First-principles data

r2SCAN+rVV10 run on RhNiTe4 (P2/m, monoclinic) finished: bulk modulus K = 56 GPa
r2SCAN+rVV10 run on La8NTe3S3 (R-3m, rhombohedral) finished: bulk modulus K = 63 GPa
DFT (LDA) run on Ga2AuRh4Fe (P4/mmm, tetragonal) finished: bulk modulus K = 233 GPa
r2SCAN+rVV10 run on Mo3CsCl7 (P-31c, trigonal) finished: bulk modulus K = 17 GPa
DFT (r2SCAN) run on Mn4Pd5Pt (C2/m) finished: bulk modulus K = 155 GPa
DFT (r2SCAN) run on Mn4NH3 (Pm-3m, cubic) finished: bulk modulus K = 110 GPa
DFT (r2SCAN) run on Ca2NiRuSn4 (Amm2) finished: bulk modulus K = 72 GPa
DFT (r2SCAN) run on ZrPbS3 (Pnma, orthorhombic) finished: bulk modulus K = 32 GPa
DFT (r2SCAN) run on Hf2TiNiCu2Al3 (Amm2) finished: bulk modulus K = 145 GPa
DFT (r2SCAN) run on Cu2SiS3 (Cmc21, orthorhombic) finished: bulk modulus K = 88 GPa
PET-OMAD-S (machine-learned potential) run on Pd2PtZr (P4/mmm, tetragonal) finished: bulk modulus K = 192 GPa
r2SCAN+U run on Mo2CaO4 (Fd-3m, cubic) finished: bulk modulus K = 148 GPa
DFT (r2SCAN) run on AlRu3Ti2 (P4/mmm, tetragonal) finished: bulk modulus K = 228 GPa
r2SCAN+rVV10 run on Ga2Te5 (Cmc21, orthorhombic) finished: bulk modulus K = 20 GPa
DFT (r2SCAN) run on CaUO4 (R-3m) finished: bulk modulus K = 154 GPa
DFT (r2SCAN) run on Zr5Mg2N8 (F222, orthorhombic) finished: bulk modulus K = 195 GPa
DFT (r2SCAN) run on skutterudite Rh2Ge3Se3 finished: bulk modulus K = 110 GPa
DFT (r2SCAN) run on Bi4Sr3 (Cmcm, orthorhombic) finished: bulk modulus K = 35 GPa
DFT (r2SCAN) run on Re4YP2 (P42/mnm, tetragonal) finished: bulk modulus K = 269 GPa
MACE-MPA-0+D3(BJ) (machine-learned potential) run on ordered GaTe0.5Se0.5 (P3m1, trigonal), P3m1 order with 33% unlike pairs finished: bulk modulus K = 33 GPa
r2SCAN+rVV10 run on zinc-blende CdSe (F-43m) finished: bulk modulus K = 54 GPa; vs measured: CdSe (P63mc): bulk modulus 55 GPa
DFT (r2SCAN) run on Al4Pt2Fe (R-3m, rhombohedral) finished: bulk modulus K = 155 GPa
r2SCAN+rVV10 run on BaRbBr3 (R3c, rhombohedral) finished: bulk modulus K = 15 GPa
DFT (r2SCAN) run on InHf3 (Pm-3m, cubic) finished: bulk modulus K = 110 GPa
PET-OMat-S (machine-learned potential) run on ordered Cd0.5Hg0.25Zn0.25S (Cm, monoclinic) finished: bulk modulus K = 55 GPa
DFT (r2SCAN) run on AlMoGe (P3212, trigonal) finished: bulk modulus K = 176 GPa
EAM (force field) run on PtPd3Fe4 (C222, orthorhombic) finished: bulk modulus K = 181 GPa
DFT (r2SCAN) run on Nb2Se2S (P21/m) finished: bulk modulus K = 76 GPa
N12 run on Ta2BaO6 (Pbam, orthorhombic) finished: bulk modulus K = 136 GPa
r2SCAN+rVV10 run on InPt2Sb (P-6m2, hexagonal) finished: bulk modulus K = 148 GPa
DFT (r2SCAN) run on Ag3RhCa2 (R-3m, rhombohedral) finished: bulk modulus K = 79 GPa
SevenNet-0 (machine-learned potential) run on NbLi3O4 (Pmn21, orthorhombic) finished: bulk modulus K = 57 GPa